Calculated properties

At the r2SCAN+rVV10 level, C17H14BrMnN2O4S (P-1) shows a manganese electric field gradient (V_zz) of 3.53 ×10²¹ V/m², a Mn quadrupolar asymmetry parameter η_Q of 0.52, a Mn quadrupolar coupling constant C_Q (absolute value) of 28.2 MHz, a highest NQR transition frequency for Mn of 8.07 MHz, a sulfur electric field gradient (V_zz) of -23.1 ×10²¹ V/m² and a S quadrupolar asymmetry parameter η_Q of 0.79.
At the r2SCAN level, Cs4SrPb3F12 (Im-3m) shows a cesium electric field gradient (V_zz) of 0.35 ×10²¹ V/m², a Cs quadrupolar asymmetry parameter η_Q of 0.00, a Cs quadrupolar coupling constant C_Q (absolute value) of 0.029 MHz, a highest NQR transition frequency for Cs of 0.006 MHz, a strontium electric field gradient (V_zz) of 0.00 ×10²¹ V/m² and a lead electric field gradient (V_zz) of 2.18 ×10²¹ V/m².